Simulation summary

[HSE06] AuInSr (Pnma, No. 62): conventional cell volume = 319.1 Å³, number of atoms in the cell = 12
[LDA] Cd2K2Po2S (C2/m, No. 12): conventional cell volume (Z = 2) = 452.7 Å³
[r²SCAN] YPt2Si2 (P4/nmm): conventional cell volume = 171.3 Å³, number of atoms in the cell = 10, volume per atom = 17.13 Å³
[r2SCAN+rVV10] AlB2-type B2Zr: conventional cell volume (Z = 1) = 30.77 Å³
[HSE06] BaCu2P2Zn (P-3m1, No. 164): conventional cell volume (6 atoms) = 109.1 Å³, volume per atom = 18.18 Å³
[r2SCAN+rVV10] AsClTi (P3m1, No. 156): conventional cell volume = 64.49 Å³, number of formula units Z = 1
[r²SCAN] MnS3Sr2 (Pmn21, No. 31): conventional cell volume = 1841 Å³, number of formula units Z = 12, volume per atom = 25.57 Å³
[r²SCAN] Zr3NbC4 (Pm-3m): conventional cell volume (Z = 1) = 100.4 Å³, volume per atom = 12.55 Å³
[r²SCAN] Bi2HfMnS6 (C2/m, No. 12): conventional cell volume = 445.6 Å³, number of formula units Z = 2
[r2SCAN+rVV10] CuHfPdPt (I-4m2, No. 119): conventional cell volume = 121.4 Å³, number of formula units Z = 2
[GGA-PBEsol] AgAu3 (Pm-3m, No. 221): conventional cell volume = 67.35 Å³, number of atoms in the cell = 4
[GGA-PBEsol] InMoO4 (P-3m1, No. 164): conventional cell volume (12 atoms) = 215.2 Å³
[PET-OMat-S (machine-learned potential)] Nb2Si8TiZr (C222, No. 21): conventional cell volume = 361.4 Å³, number of formula units Z = 2
[r²SCAN] C6Hf2VW3 (P3m1, No. 156): conventional cell volume = 129.0 Å³, number of atoms in the cell = 12
[PBE+U] Bi12EuPd4 (Im-3, No. 204): conventional cell volume = 1006 Å³, number of atoms in the cell = 34
[r²SCAN] Zr5Cr5P5H3 (Pmmn): conventional cell volume = 478.8 Å³, number of formula units Z = 2, volume per atom = 13.30 Å³